First-principles data

crystal  space group  theory  remark  magnetic moment [μB/formula unit]
F6 Fe1 Tl2  P1̄, No. 2  r2SCAN+U  -  4.11
As4 Hf5  C2/m, No. 12  DFT-r2SCAN  -  0.00
Au2 Cu1 Se4 Ta1  P4̄2m, No. 111  DFT-r2SCAN  -  0.00
Co1 H5 Sr2  I4mm, No. 107  r2SCAN+rVV10  -  0.00
Ca3YO4  R-3m  DFT-r2SCAN  -  0.00
Au4 Bi2 S1  Cmmm, No. 65  r2SCAN+rVV10  -  0.00
Fe6 Si1 Sn1  R3̄m, No. 166  BEEF-vdW  another spin order may be lower  10.85
Fe1 O2 Zn1  Cm, No. 8  r2SCAN+U  -  0.00
Ge2 Li2 Ni1  I4₁/amd, No. 141  DFT-r2SCAN  -  0.00
Ag3 Ga1 I4  P2₁/m, No. 11  r2SCAN+rVV10  -  0.00
Ba1 Mg1 Pd1  P4/nmm, No. 129  DFT-PBEsol  -  0.00
As1 Fe1 Ni1  Pm, No. 6  DFT-r2SCAN  -  0.00